1. Y2AuN (Cmcm): r2SCAN meta-GGA (remark: metallic, and in good metals electrons carry most of the heat) Pugh's ductility index (B/G) 2.67, compressional wave velocity 4.43 km s⁻¹, transverse elastic wave velocity v_t 2.21 km s⁻¹, average elastic wave velocity v_m 2.48 km s⁻¹, Debye temperature 277 K, minimum lattice thermal conductivity κ_min 0.69 W/(m K)
2. HfVTe4 (P2/m): r2SCAN+rVV10 (remark: metallic, and in good metals electrons carry most of the heat) Pugh's ductility index (B/G) 1.67, compressional wave velocity 2.85 km s⁻¹, transverse elastic wave velocity v_t 1.64 km s⁻¹, average elastic wave velocity v_m 1.82 km s⁻¹, Debye temperature 178 K, minimum lattice thermal conductivity κ_min 0.37 W/(m K)